| formula | symmetry | theory | result |
|---|---|---|---|
| Be3V2O8 | C2 | r2SCAN | unit-cell volume (26 atoms) 252.7 Å³ |
| orthorhombic CoTaSi | Cmcm | PBEsol | unit-cell volume 155.9 Å³; number of formula units Z 4 |
| rhombohedral MgCa | R-3m | PBE | volume of the conventional unit cell (hexagonal axes, 6 atoms) 197.4 Å³; volume per atom 32.90 Å³ |
| rhombohedral CaRb4Cl6 | R-3c | r2SCAN+rVV10 | unit-cell volume (hexagonal axes, 66 atoms) 2097 Å³ |
| L12 TaCo3 | Pm-3m | LDA | unit-cell volume (4 atoms) 45.13 Å³; volume per atom 11.28 Å³ |
| tetragonal VN (vanadium nitride) | I4_1md | r2SCAN | cell volume V 67.84 Å³; number of atoms in the cell 8; volume per atom 8.480 Å³ |
| tetragonal Ti3Ni2N3 | I4/mmm | PBEsol | volume of the unit cell (16 atoms) 156.8 Å³; volume per atom 9.800 Å³ |
| Pb2SnSe3 | I4/mmm | PBE | volume of the conventional unit cell (Z = 2) 350.1 Å³ |
| trigonal UAgI6 | P-31m | r2SCAN+rVV10 | cell volume V 319.8 Å³; number of formula units Z 1; volume per atom 39.97 Å³ |
| trigonal ordered In0.25Ga0.25Al0.5Cl2 | P-3m1 | r2SCAN+rVV10 | volume of the conventional unit cell (12 atoms) 402.1 Å³ |
| BaSr2O | Fd-3m | r2SCAN+rVV10 | cell volume V 1371 Å³; number of formula units Z 8 |
| B1 lead sulfide | - | r2SCAN | unit cell volume 212.5 Å³; number of atoms in the cell 8 |